[DFT (r2SCAN)] Sc2VIr5B2 in P4/mbm, neutral V vacancy, V-rich: unrelaxed formation energy = 2.03 eV, change of net moment = 2.6 μB
[DFT-PBEsol] In4AlPSb4 in Imm2, #44, (100) surface plane, 6.7-Å-thick slab: surface ionization energy = 4.83 eV
[r²SCAN with HSE06 band edges] ullmannite-type IrSbSe in P213, N on Se's site: zero phonon line (electron capture at charge 0) = 1.21 eV, relaxation energy (electron capture at charge 0) = 0.50 eV, mean phonon energy (electron capture at charge 0) = 26 meV, lower bound on the Huang Rhys factor (electron capture at charge 0) = 19.3, classical barrier to nonradiative capture (electron capture at charge 0) = 0.26 eV, emission peak if radiative (electron capture at charge 0) = 0.72 eV
[DFT (r2SCAN)] RhPt3Al in Cmcm, #63: states at the Fermi level = 0.80 per eV per atom
[WC] MoV4 in I4/m: density of states within about 0.4 eV of the Fermi level = 1.345 states/eV per atom
[r²SCAN+rVV10 shifted to the HSE06 gap] C10H16Cl4Se in C2/c: refractive index at 589 nm (along b) = 1.73, refractive index at 589 nm (at 16° from a) = 1.74, refractive index at 589 nm (at 28° from c) = 1.99
[DFT (r2SCAN)] Fe2Si3 in P-3m1, #164: density = 5.59 g/cm³, energy above competing phases = 107 meV/atom, cohesive energy = 4.84 eV/atom, states at Fermi level = 0.62 per eV per atom
[DFT (r2SCAN)] Sr3PtO6 in R-3, #148, 600 K: lattice thermal conductivity within one 100 nm grain (a) = 2.1 W/(m K), lattice thermal conductivity within one 100 nm grain (b) = 2.1 W/(m K), lattice thermal conductivity within one 100 nm grain (c) = 1.6 W/(m K)
[DFT (r2SCAN)] Ag2In in C2/c: width of hyperbolic range = 0.00 eV, mean interband ε2 from 800 to 2500 nm = 31
[r²SCAN+rVV10] Zr3SbS8 in R-3m: interband ε2 (3 eV) = 6.9, interband ε2 (5 eV) = 8.3
[hybrid DFT (HSE06)] Na2TlBr5 in Cmcm, #63: calculated least direct gap = 1.63 eV, calculated band gap with spin-orbit coupling = 1.55 eV, calculated least direct gap with spin-orbit coupling = 1.62 eV
[DFT (r2SCAN)] Sr5Ga6O14 in P2_1/c, #14: bulk modulus = 97 GPa
[DFT (r2SCAN)] Rh3Pt5 in I-4m2, #119: shear modulus = 92.5 GPa, Young's modulus = 246 GPa, Poisson ratio = 0.33, density = 18 g/cm³, hydrostatic bulk modulus = 236 GPa, universal anisotropy index = 0.33
[DFT (r2SCAN)] HfCoRu2C in P4/mmm: electrons per atom (filled shells, C 2p) = 3.2, band centre from the Fermi level (filled shells, C 2p) = -6.08 eV
[DFT (r2SCAN)] La6Mg5Sb in Cmmm: shear modulus = 20.4 GPa, Young's modulus = 51.9 GPa, Poisson ratio = 0.27, density = 4.77 g/cm³, hydrostatic bulk modulus = 38.1 GPa, universal anisotropy index = 2.5
[DFT (r2SCAN)] rhenium dinitride in P2_1/c, #14: field gradient Vzz (Re) = 11.6 ×10²¹ V/m², field gradient's asymmetry (Re) = 0.41, quadrupole coupling size (Re) = 545 MHz, highest NQR line (Re) = 158 MHz
[DFT (LDA)] Cd2Hg2Se3Te in P3m1, #156: energy of formation = -0.33 eV per atom
[DFT (r2SCAN)] CoNiCuAl in F-43m, #216 (remark: metallic, and in good metals electrons carry most of the heat): bulk over shear modulus = 2.21, longitudinal sound speed = 5.90 km/s, transverse sound speed = 3.13 km/s, mean sound speed = 3.50 km/s, Debye temperature = 462 K, minimum lattice thermal conductivity = 1.3 W/(m K)
[r²SCAN+U] Sr2LaTi2O7 in Cm: energy of formation = -3.45 eV per atom
[DFT (r2SCAN)] Tb4Co3Ga16 in P4/mmm, #123: shear modulus = 67.0 GPa, Young's modulus = 164 GPa, Poisson ratio = 0.22, density = 8.13 g/cm³, hydrostatic bulk modulus = 97.9 GPa, universal anisotropy index = 0.10
[DFT (r2SCAN)] Fe2RhPd3 in Cmmm, #65: resistivity times mean free path along worst axis = 14.6 ×10⁻¹⁶ Ω m², spin polarisation of current = 64 %
[DFT (r2SCAN)] MnFe3PtB4 in P4_2mc, #105, (001) surface plane: surface energy = 2.20 J/m²
[r²SCAN + spin-orbit coupling] Mo2SeS3 in P3m1, #156 (remark: The undoped crystal's own electrons and holes change the coefficient by 10 μV/K or more up to 10¹⁹ per cm³ at 900 K, and the second set's often at heavier doping and lower temperature too. Those values hang on the gap, and on giving electrons and holes the same relaxation time. r2SCAN usually makes a gap too narrow. HSE06 gives these bands a gap of 1.16 eV): undoped Seebeck coefficient with scattering by density of states (600 K) = 190 μV/K, undoped Seebeck coefficient with scattering by density of states (900 K) = 169 μV/K
[DFT (r2SCAN)] iron diboride in Pnma, #62, 600 K: lattice thermal conductivity (a) = 21 W/(m K), lattice thermal conductivity (b) = 24 W/(m K), lattice thermal conductivity (c) = 21 W/(m K)